Simulation summary

ideal β-cristobalite germanium oxide [Fd-3m] | PBEsol | unit cell volume: 502.1 Å³ | number of formula units Z: 8 | volume per atom: 20.92 Å³